DFT results

compound  symmetry  functional  remark  result
BaSe3  P-421m, #113  r2SCAN+rVV10  -  rms displacement of Ba along c at 298 K 0.101 Å; rms vibrational amplitude of barium in a direction perpendicular to c at 298 K 0.124 Å; rms displacement of Se along c at 298 K 0.120 Å; rms vibrational amplitude of selenium in a direction perpendicular to c at 298 K 0.110 Å
amorphous zirconium barium oxide (Ba/(Zr+Ba) = 0.4)  -  r2SCAN+rVV10  a learned potential made the glass; this method failed its lab check; its conductivities tend to be low  Allen-Feldman thermal conductivity at 300 K 0.647 W m⁻¹ K⁻¹; Dth at 300 K 0.315 mm²/s
Ba3Ru2O9  R-3c  r2SCAN+DMFT at 600 K  -  proportion of states on the magnetic ions at the poorer edge of the DMFT band gap, defined as 0 if the gap is absent or set by a broad band 0.00 %
BaPtP2  P2/m, #10  r2SCAN  -  theoretical E_gap 0.00 eV